YbNiO$_{3}$ perovskite (P2$_{1}$/c); r²SCAN+U; effective valence band density of states (300 K): 5e+19 cm⁻³; spacing between the uppermost valence band and the next one of like spin: 0.00 eV; energy offset to the valence-band maximum of the other spin channel: 0.70 eV
tin monocarbide (P4$_{2}$/mnm); DFT (r2SCAN) (remark: doubtful); static relative permittivity: 12
pseudowollastonite-type strontium metasilicate; DFT (r2SCAN); density: 3.65 g/cc; energy above the lowest-energy combination of other phases: -57 meV/atom; E$_{coh}$ per atom: 6.27 eV atom⁻¹; vs observed: density 3.65 g/cm³ (monoclinic)
YMnNiSi$_{2}$ (I-4m2); DFT (r2SCAN); first-neighbor distance r(Mn–Si): 2.38 Å; first-neighbor distance r(Ni–Si): 2.38 Å; first-neighbor distance r(Y–Si): 3.05 Å
Cs$_{3}$Mn$_{2}$InBr$_{9}$ (P-3m1); DFT (r2SCAN); energy span of the magnon dispersion: 29 meV
C$_{6}$H$_{10}$Cl$_{6}$N$_{4}$Sn (P2$_{1}$/c); r²SCAN+rVV10 shifted to the HSE06 gap; long-wavelength limit of the optical refractive index n$_{∞}$: 1.75; ε$_{∞}$: 3.08; optical constant n at 589 nm: 1.79; birefringence in the long-wavelength limit: 0.146; double refraction for 589 nm light: 0.158; V-number: 32
TaVO$_{4}$ (C2/m), (001) face, top layer 2 O, then VO, from the bulk band edges; r²SCAN+U; CBM depth below vacuum: 3.6 eV
rubidium molybdenyl iodate (Pna2$_{1}$), point defect H$_{\mathrm{i}}$, in equilibrium with the competing phases the host would decompose into; r²SCAN with HSE06 band edges; energy of defect formation with the Fermi level at the gap centre: 0.64 eV
Mn$_{4}$Fe$_{4}$C (I4/mmm); DFT (r2SCAN); maximum local magnetic moment: 3.92 Bohr magnetons; volume magnetization μ$_{0M}$: 0.47 T; unsigned degree of spin polarisation at E$_{F}$: 74 %; energy of the lowest non-ferromagnetic order relative to the ferromagnetic state: -83.3 meV per magnetic atom
Ti$_{11}$Au$_{4}$Zn$_{9}$ (Cmmm); DFT (r2SCAN); net spin moment with SOC: 1.81 μB per formula unit
Mg$_{2}$Y (P6/mmm); MACE-MPA-0 (machine-learned potential); G$_{Hill}$: 25.56 GPa; Young's modulus E in the Hill approximation: 61.95 GPa; C$_{11}$: 87.89 GPa; C$_{12}$: 23.56 GPa; C$_{13}$: 18.14 GPa; C$_{33}$: 44.95 GPa
Y$_{6}$As$_{3}$P$_{2}$S (C2/m); DFT (r2SCAN); volume per atom: 24 Å^3/atom
SrNbSi2O7 (C2); DFT (r2SCAN); E$_{hull}$: 65 meV/atom; E$_{coh}$ per atom: 6.42 eV atom⁻¹; density: 4.18 g/cc
CaTi3O7 (Pnma); DFT (r2SCAN); specific heat c$_{v}$ at 298 K: 0.682 kJ/(kg K)
SrPb4Te5 (I4/m); r²SCAN+rVV10; density: 7.38 g/cc; energy above the lowest-energy combination of other phases: 9 meV/atom; E$_{coh}$ per atom: 3.46 eV atom⁻¹
zinc-blende gallium(III) arsenide, Zn$_{\mathrm{Ga}}$–Se$_{\mathrm{As}}$ complex; DFT (r2SCAN); minimum energy found with respect to the nearest pair for charge 0 and defect–defect distance 4.7 Å: 0.27 eV
I4/mcm CoSn2(101) on Pnnm PtO2(110); r²SCAN+rVV10 (remark: this method failed a lab check: work of separation); work of separation: 2.48 J m⁻²
PdSi4P4 (P1); DFT (r2SCAN); C$_{44}$: 57.0 GPa; C$_{55}$: 69.9 GPa; C$_{66}$: 71.1 GPa; C$_{14}$: -2.7 GPa; C$_{15}$: 15.2 GPa; C$_{16}$: 1.4 GPa
CsSnBi (P6$_{3}$mc); DFT (r2SCAN); r2SCAN-calculated ε$_{inf}$: 14.05
Ni$_{4}$Sn (R-3m); DFT (r2SCAN); density of electronic states g(E) within roughly 0.2 eV on either side of the Fermi level: 1.096 states/eV per atom; spin polarisation in the vicinity of the Fermi level: -64.46 %; G$_{Hill}$: 44.53 GPa; Young's modulus E in the Hill approximation: 121.6 GPa; C$_{11}$: 187.7 GPa; C$_{12}$: 126.6 GPa
TiVMoCo (P4mm); DFT (r2SCAN); ε$_{2}$^inter(3 eV): 25; ε$_{2}$^inter(5 eV): 13
GeSi$_{6}$C (P3m1); GFN1-xTB (tight binding) (remark: without LO-TO splitting); highest-frequency Γ mode without LO–TO splitting: 496 cm⁻¹
CrB-type ScGa; DFT (r2SCAN); reflectivity at 450 nm: 41 %; reflectivity at 550 nm: 47 %; reflectivity at 633 nm: 51 %; reflectivity at 650 nm: 51 %
Na$_{2}$SrPbCl$_{6}$ (R3), lattice fixed to that of Na$_{2}$SrPbBr$_{6}$; DFT (r2SCAN); mean NN distance: 2.959 Å; mean Cl-site bond distance (CN = 4): 3.008 Å
Zn$_{2}$Sn$_{2}$As$_{3}$N (C2), point defect Sn$_{\mathrm{Zn}}$, in equilibrium with the competing phases the host would decompose into; r²SCAN with HSE06 band edges (remark: further charges may be stable); energy of defect formation with the Fermi level at the gap centre: 0.47 eV
vanadium(III) oxide bromide (Pmmn); hybrid DFT (HSE06); calculated direct band gap: 2.94 eV
ZrNb$_{4}$ (C2/m); DFT (r2SCAN); magnetization M: 0.0 μ_B/atom
C$_{22}$H$_{12}$N$_{2}$O$_{2}$S (P-1), at 1 gigapascals; r²SCAN+D3(BJ) (remark: without LO-TO splitting); highest-frequency Γ mode without LO–TO splitting: 3272 cm⁻¹
monoclinic AlCl₄ (C2/m); hybrid DFT (HSE06); calculated direct band gap: 4.11 eV; calculated band gap with SOC: 4.10 eV
rhombohedral Al$_{2}$O$_{3}$ (0001)/InSb (111)A stack; r²SCAN+rVV10; work of separation: 0.998 J m⁻²; shortest interatomic distance across the interface: 2.38 Å; dipole potential step across the interface: 0.209 eV
Hg$_{2}$GeSiP$_{4}$ (I-4), for T = 600 K; DFT (r2SCAN); force from third-order IFCs as % of that from second-order IFCs at classical thermal displacements: 25; percent 4-phonon contribution to τ⁻¹ of heat-carrying phonons: 33; percentage of lattice thermal conductivity from wave-like tunnelling: 9
C$_{8}$H$_{8}$Ag$_{2}$N$_{4}$O$_{5}$S (P-1); r²SCAN+rVV10; E$_{hull}$: 308 meV/atom; E$_{coh}$ per atom: 4.68 eV atom⁻¹; density: 2.92 g/cc